Calculated properties

hybrid DFT (HSE06) gives Na3Bi2PuTe6 (C2/m) a computed lowest direct bandgap of 2.09 eV. r2SCAN+rVV10 predicts that K$_3$CeSb$_2$Te$_6$ (No. 12) has a computed lowest direct bandgap of 1.00 eV and a computed E$_g$^SOC of 0.84 eV.